Simulation summary

hexagonal MoNiAs (No. 189) | r2SCAN meta-GGA | resistivity at 300 K: 107.8 μΩ cm
tetragonal MnFeZn4 (No. 123) | SevenNet-l3i5 (machine-learned potential) | volume: 14.0 Å³/atom